intermetallic Ti₂CrIr [P4/mmm]; DFT (r2SCAN) (remark: metallic, and in good metals electrons carry most of the heat); ratio of bulk modulus to shear modulus: 1.79; longitudinal sound velocity: 5.77 km s⁻¹; vt: 3.27 km s⁻¹; average sound velocity: 3.63 km s⁻¹; Debye temp.: 444 K; minimum phonon thermal conductivity: 1.2 W/m·K